Calculated properties

- NaLi2BP2O8 in P-1, electrons: r2SCAN + SOC S at carrier concentration 1e+18 cm⁻³ and T = 300 K -422 μV/K, S at carrier concentration 1e+19 cm⁻³ and T = 300 K -230 μV/K, S at carrier concentration 1e+20 cm⁻³ and T = 300 K -78 μV/K
- Cu3VTe2S2 in Cmm2, holes: r2SCAN + SOC (remark: The undoped crystal's own electrons and holes change the coefficient by 10 μV/K or more up to 10¹⁸ per cm³ at 600 K and up to 10¹⁹ at 900 K, and the second set's often at heavier doping and lower temperature too. Those values hang on the gap, and on giving electrons and holes the same relaxation time. r2SCAN usually makes a gap too narrow) S at carrier concentration 1e+18 cm⁻³ and T = 300 K 406 μV/K, S at carrier concentration 1e+19 cm⁻³ and T = 300 K 216 μV/K, S at carrier concentration 1e+20 cm⁻³ and T = 300 K 82 μV/K, S at carrier concentration 1e+21 cm⁻³ and T = 300 K 44 μV/K
- YBiTeO6 in P-31c, electrons: r2SCAN + SOC S at carrier concentration 1e+18 cm⁻³ and T = 300 K -456 μV/K, S at carrier concentration 1e+19 cm⁻³ and T = 300 K -268 μV/K, S at carrier concentration 1e+20 cm⁻³ and T = 300 K -146 μV/K, S at carrier concentration 1e+21 cm⁻³ and T = 300 K -73 μV/K
- InSb-I, holes: HSE06 + SOC S at carrier concentration 1e+18 cm⁻³ and T = 300 K 342 μV/K, S at carrier concentration 1e+19 cm⁻³ and T = 300 K 203 μV/K, S at carrier concentration 1e+20 cm⁻³ and T = 300 K 68 μV/K
- Rb3Nb(O2)4 in I-42m, electrons: r2SCAN + SOC S at carrier concentration 1e+18 cm⁻³ and T = 300 K -614 μV/K, S at carrier concentration 1e+19 cm⁻³ and T = 300 K -416 μV/K, S at carrier concentration 1e+20 cm⁻³ and T = 300 K -225 μV/K, S at carrier concentration 1e+21 cm⁻³ and T = 300 K -72 μV/K
- PbFCl-type SmOCl, holes: r2SCAN + SOC S at carrier concentration 1e+18 cm⁻³ and T = 300 K 688 μV/K, S at carrier concentration 1e+19 cm⁻³ and T = 300 K 492 μV/K, S at carrier concentration 1e+20 cm⁻³ and T = 300 K 310 μV/K, S at carrier concentration 1e+21 cm⁻³ and T = 300 K 163 μV/K
- PrSF in P4/nmm, electrons: r2SCAN + SOC S at carrier concentration 1e+18 cm⁻³ and T = 300 K -390 μV/K, S at carrier concentration 1e+19 cm⁻³ and T = 300 K -200 μV/K, S at carrier concentration 1e+20 cm⁻³ and T = 300 K -62 μV/K
- Sb2AsS2 in C2/m, electrons: HSE06 + SOC S at carrier concentration 1e+18 cm⁻³ and T = 300 K -382 μV/K, S at carrier concentration 1e+19 cm⁻³ and T = 300 K -196 μV/K, S at carrier concentration 1e+20 cm⁻³ and T = 300 K -66 μV/K, S at carrier concentration 1e+21 cm⁻³ and T = 300 K -39 μV/K
- TiIrZnAl in F-43m, electrons: r2SCAN + SOC (remark: The undoped crystal's own electrons and holes change the coefficient by 10 μV/K or more up to 10¹⁹ per cm³ at 600 K and up to 10²⁰ at 900 K, and the second set's often at heavier doping and lower temperature too. Those values, of which some even have their sign reversed, hang on the gap, and on giving electrons and holes the same relaxation time. HSE06 gives these bands a gap of 0.71 eV) S at carrier concentration 1e+18 cm⁻³ and T = 300 K -634 μV/K, S at carrier concentration 1e+19 cm⁻³ and T = 300 K -445 μV/K, S at carrier concentration 1e+20 cm⁻³ and T = 300 K -252 μV/K, S at carrier concentration 1e+21 cm⁻³ and T = 300 K -96 μV/K
- La2TeO6 in P212121, electrons: HSE06 + SOC S at carrier concentration 1e+18 cm⁻³ and T = 300 K -435 μV/K, S at carrier concentration 1e+19 cm⁻³ and T = 300 K -242 μV/K, S at carrier concentration 1e+20 cm⁻³ and T = 300 K -85 μV/K, S at carrier concentration 1e+21 cm⁻³ and T = 300 K -11 μV/K
- Ca2Hf3O8 in C2/m, electrons: HSE06 + SOC S at carrier concentration 1e+18 cm⁻³ and T = 300 K -504 μV/K, S at carrier concentration 1e+19 cm⁻³ and T = 300 K -308 μV/K, S at carrier concentration 1e+20 cm⁻³ and T = 300 K -133 μV/K, S at carrier concentration 1e+21 cm⁻³ and T = 300 K -52 μV/K
- YCuSnSe2S in Cmcm, holes: r2SCAN + SOC S at carrier concentration 1e+18 cm⁻³ and T = 300 K 506 μV/K, S at carrier concentration 1e+19 cm⁻³ and T = 300 K 315 μV/K, S at carrier concentration 1e+20 cm⁻³ and T = 300 K 167 μV/K, S at carrier concentration 1e+21 cm⁻³ and T = 300 K 89 μV/K